| Crystal | Space group | Method | Result |
|---|---|---|---|
| 1T-zirconium disulfide | - | DFT-r2SCAN | unit cell volume 71.94 Å³; number of formula units Z 1 |
| Zn6Se2Te3S | C2 | DFT-r2SCAN | cell volume (Z = 2) 511.2 Å³ |
| NaGaI3Cl | P21/c | DFT-PBEsol | cell volume V (Z = 4) 861.6 Å³; volume per atom 35.90 Å³ |
| hexagonal yttrium orthoaluminate | - | DFT-r2SCAN | unit cell volume 117.5 Å³; number of formula units Z 2 |
| TaNbAsP3 | P1 | GAM | conventional cell volume 93.86 Å³; number of formula units Z 1 |
| Sc2IrAg | Fm-3m | SCAN+rVV10 | conventional cell volume 281.0 Å³; number of formula units Z 4 |
| Mg3AlSi8 | R-3m | WC | volume of the unit cell (hexagonal axes, Z = 3) 672.9 Å³ |
| GaAl2AsP2 | P3m1 | r2SCAN+rVV10 | unit-cell volume 126.4 Å³; number of atoms in the cell 6; volume per atom 21.06 Å³ |
| NiAs-type CrTe | P63/mmc | DFT-PBE | unit cell volume 92.96 Å³; number of formula units Z 2; volume per atom 23.24 Å³ |
| La5Sn2O12 | C2/m | HISS | unit cell volume 594.6 Å³; number of formula units Z 2 |
| KNO2 | P21/c | DFT-HSE06 | unit cell volume 299.4 Å³; number of formula units Z 4; volume per atom 18.71 Å³ |
| Rb3ZnCl5 | I4/mcm | PET-OMat-S (machine-learned potential) | cell volume (36 atoms) 1171 Å³; volume per atom 32.51 Å³ |